{"formula": "Tl2AgRhCl6 (thallium silver rhodium chloride)", "sg": "Fm-3m", "xc": "HSE06", "calculated E_gap [eV]": 2.2}
{"formula": "Cd3In6O12SrTe", "sg": "R3m", "xc": "r2SCAN", "remark": "doubtful", "hole effective mass (harmonic mean over directions) [m_0]": 5.862}
{"formula": "C13H10N4S", "sg": "C2/c", "xc": "r2SCAN+rVV10", "zz component of the S electric-field-gradient tensor in its principal axis system [×10²¹ V/m²]": 22.9, "EFG asymmetry parameter η at the S site": 0.39, "modulus of the sulfur nuclear quadrupole coupling e²Qq/h [MHz]": 38.4, "frequency of the uppermost S NQR line [MHz]": 19.7}
{"formula": "La-Pd-Pt-Ga compound LaPdPtGa", "sg": "P-6m2", "xc": "r2SCAN", "ρλ along the worst axis [×10⁻¹⁶ Ω m²]": 22.8}
{"formula": "CrMg3Na6O12Si2", "sg": "P1", "xc": "r2SCAN+U", "calculated E_gap [eV]": 2.5}
{"formula": "La4CuGe3", "sg": "Pmm2", "xc": "r2SCAN", "La 5d electron count per atom (filled states)": 2.1, "band center ε_5d − E_F of occupied La states [eV]": -1.66, "La 4f electron count per atom (filled states)": 0.1, "band center ε_4f − E_F of occupied La states [eV]": -1.39, "Cu 3d electron count per atom (filled states)": 9.7, "band center ε_3d − E_F of occupied Cu states [eV]": -2.99}
{"formula": "C17H8F3N5", "sg": "P-1", "xc": "r2SCAN+rVV10 shifted to the HSE06 gap", "n_∞": 2.15, "ion-clamped dielectric constant": 4.63, "birefringence Δn at long wavelengths": 0.987, "birefringence at 589 nm": 1.734, "optical absorption edge at 1 μm⁻¹ (direct transitions only) [eV]": 1.53, "calculated onset–gap separation (E_onset − E_gap) [eV]": 0.00}
{"formula": "Sc-Ag-Au compound Sc4Ag3Au", "sg": "P4/mmm", "xc": "r2SCAN", "incompressibility [GPa]": 95}
{"formula": "HgCd3S4 (mercury cadmium sulfide)", "sg": "Pmn21", "xc": "strained cells' stresses (r2SCAN)", "longitudinal modulus used as AMSET input [GPa]": 81}
{"formula": "Sc-Rh-In compound Sc12RhIn3", "sg": "P4/mmm", "xc": "r2SCAN", "Rh magnetic moment [μB]": -0.08}
{"formula": "SrCo6O11 (strontium cobalt oxide)", "sg": "P63/mmc", "xc": "r2SCAN+U", "linear thermal expansion coefficient α_a at 300 K [10⁻⁶/K]": 5.0, "linear thermal expansion coefficient α_b at 300 K [10⁻⁶/K]": 5.0, "axial thermal expansivity α_c at 300 K [10⁻⁶/K]": 13.0}
{"formula": "Ba2Ca2Bi2Se (barium calcium bismuth selenide)", "sg": "I4/mmm", "case": "free holes", "xc": "HSE06 with spin–orbit coupling", "thermopower at 300 K for a doping level of 1e+18 cm⁻³ [uV/K]": 413, "thermopower at 300 K for a doping level of 1e+19 cm⁻³ [uV/K]": 226, "thermopower at 300 K for a doping level of 1e+20 cm⁻³ [uV/K]": 76}
{"formula": "PtCuSb (platinum copper antimonide)", "sg": "Cmce", "case": "Sb-121 Mossbauer data", "xc": "r2SCAN", "Sb Mössbauer isomer shift with respect to InSb [mm/s]": -0.42, "quadrupole coupling eQV_zz at the Sb site [mm/s]": -3.57, "zz component of the Sb electric-field-gradient tensor in its principal axis system [×10²¹ V/m²]": 8.14, "EFG asymmetry parameter η at the Sb site": 0.72}
{"formula": "Hf-Ti-Mn compound HfTi4Mn2", "sg": "R-3m", "case": "(10-17) facet", "xc": "r2SCAN", "electron work function [eV]": 4.2}
{"formula": "amorphous germanium-antimony-tellurium-selenium (35 at.% Ge, 14 at.% Sb, 22 at.% Te and 29 at.% Se)", "xc": "r2SCAN with HSE06's shift", "remark": "a learned potential made the glass", "index of refraction at 1550 nm": 4.291}
{"formula": "Al2As2InSb", "sg": "P3m1", "case": "tin dopant on an arsenic site (site 3 of 4), 1 in 12", "xc": "PBEsol", "ΔE_sub [eV]": 1.5}